DFT results

formula & space group & method & bulk modulus [GPa] \\
\hline
TlFeF$_{6}$ & R$\bar{3}$ & r2SCAN+U & 25 \\
Y$_{2}$Ni$_{4}$CuGa$_{3}$ & P$\bar{4}$m2 & r2SCAN meta-GGA & 123 \\
CrTiSe4 & P2/m & r2SCAN+rVV10 & 42 \\
ScRuIr$_{5}$SnB & Imm2 & r2SCAN meta-GGA & 268 \\
TaNbRu$_{4}$Co$_{2}$ & Pmm2 & SevenNet-0 (machine-learned potential) & 238 \\
C3H3ClN2O3 & P21/m & rVV10 & 13 \\
CuPF6 & Fm-3m & PET-MAD-S 1.6 (machine-learned potential) & 39 \\
Ni3PdSi4 & Pmm2 & r2SCAN meta-GGA & 179 \\
Bi5Ru2O12 & C2/m & r2SCAN meta-GGA & 118 \\
Zr$_{3}$Ti$_{2}$Pt$_{3}$ & P6$_{3}$/mcm & r2SCAN meta-GGA & 163 \\
Rb$_{2}$CaHgF$_{6}$ & R3 & r2SCAN meta-GGA & 37 \\
Mg$_{3}$Y$_{3}$IrSi$_{2}$ & P$\bar{6}$2m & DFT (PBEsol) & 82 \\